Simulation summary

Formula; Symmetry; Theory; Result
SrLa2HfO6; R3; DFT (r2SCAN); "F_vib including zero-point energy at 50 K 51 meV/atom; F_vib including zero-point energy at 100 K 49 meV/atom; F_vib including zero-point energy at 200 K 36 meV/atom; F_vib including zero-point energy at 298 K 15 meV/atom; F_vib including zero-point energy at 600 K -90 meV/atom; F_vib including zero-point energy at 1000 K -285 meV/atom"
LiCuO2; C2/m; DFT (r2SCAN); "F_vib including zero-point energy at 50 K 69 meV/atom; F_vib including zero-point energy at 100 K 68 meV/atom; F_vib including zero-point energy at 200 K 61 meV/atom; F_vib including zero-point energy at 298 K 47 meV/atom; F_vib including zero-point energy at 600 K -33 meV/atom; F_vib including zero-point energy at 1000 K -194 meV/atom"
Ba3GaS4Cl; Pnma; r2SCAN+rVV10; "F_vib including zero-point energy at 50 K 28 meV/atom; F_vib including zero-point energy at 100 K 23 meV/atom; F_vib including zero-point energy at 200 K 0.0 meV/atom; F_vib including zero-point energy at 298 K -33 meV/atom; F_vib including zero-point energy at 600 K -179 meV/atom; F_vib including zero-point energy at 1000 K -432 meV/atom"
perovskite NaSbO3; Pnma; DFT (r2SCAN); "F_vib including zero-point energy at 50 K 66 meV/atom; F_vib including zero-point energy at 100 K 65 meV/atom; F_vib including zero-point energy at 200 K 57 meV/atom; F_vib including zero-point energy at 298 K 41 meV/atom; F_vib including zero-point energy at 600 K -43 meV/atom; F_vib including zero-point energy at 1000 K -211 meV/atom"
Cu2ZnO4; I4_1/a; DFT (r2SCAN); "F_vib including zero-point energy at 50 K 67 meV/atom; F_vib including zero-point energy at 100 K 65 meV/atom; F_vib including zero-point energy at 200 K 57 meV/atom; F_vib including zero-point energy at 298 K 41 meV/atom; F_vib including zero-point energy at 600 K -44 meV/atom; F_vib including zero-point energy at 1000 K -213 meV/atom"
NH4VO(PO4)·H2O; P2_1; r2SCAN+U+rVV10; "F_vib including zero-point energy at 50 K 183 meV/atom; F_vib including zero-point energy at 100 K 182 meV/atom; F_vib including zero-point energy at 200 K 176 meV/atom; F_vib including zero-point energy at 298 K 166 meV/atom; F_vib including zero-point energy at 600 K 110 meV/atom"
Ni3PdSi4; P2_1/m; DFT (r2SCAN); "F_vib including zero-point energy at 50 K 46 meV/atom; F_vib including zero-point energy at 100 K 44 meV/atom; F_vib including zero-point energy at 200 K 32 meV/atom; F_vib including zero-point energy at 298 K 11 meV/atom; F_vib including zero-point energy at 600 K -94 meV/atom; F_vib including zero-point energy at 1000 K -291 meV/atom"
SrGeOS2; P212121; DFT (r2SCAN); "F_vib including zero-point energy at 50 K 47 meV/atom; F_vib including zero-point energy at 100 K 44 meV/atom; F_vib including zero-point energy at 200 K 27 meV/atom; F_vib including zero-point energy at 298 K 1 meV/atom; F_vib including zero-point energy at 600 K -117 meV/atom; F_vib including zero-point energy at 1000 K -331 meV/atom"
Bi2ZnO6; P-31m; DFT (r2SCAN); "F_vib including zero-point energy at 50 K 59 meV/atom; F_vib including zero-point energy at 100 K 56 meV/atom; F_vib including zero-point energy at 200 K 45 meV/atom; F_vib including zero-point energy at 298 K 26 meV/atom; F_vib including zero-point energy at 600 K -71 meV/atom; F_vib including zero-point energy at 1000 K -256 meV/atom"
KNaPrNbO5; P4/nmm; DFT (r2SCAN); "F_vib including zero-point energy at 50 K 57 meV/atom; F_vib including zero-point energy at 100 K 55 meV/atom; F_vib including zero-point energy at 200 K 42 meV/atom; F_vib including zero-point energy at 298 K 22 meV/atom; F_vib including zero-point energy at 600 K -79 meV/atom; F_vib including zero-point energy at 1000 K -269 meV/atom"
gallium tantalate (GaTaO4); Pnc2; DFT (r2SCAN); "F_vib including zero-point energy at 50 K 71 meV/atom; F_vib including zero-point energy at 100 K 70 meV/atom; F_vib including zero-point energy at 200 K 62 meV/atom; F_vib including zero-point energy at 298 K 47 meV/atom; F_vib including zero-point energy at 600 K -33 meV/atom; F_vib including zero-point energy at 1000 K -195 meV/atom"
LaAuIn; P-62m; DFT (r2SCAN); "F_vib including zero-point energy at 50 K 15 meV/atom; F_vib including zero-point energy at 100 K 7 meV/atom; F_vib including zero-point energy at 200 K -24 meV/atom; F_vib including zero-point energy at 298 K -67 meV/atom; F_vib including zero-point energy at 600 K -245 meV/atom; F_vib including zero-point energy at 1000 K -541 meV/atom"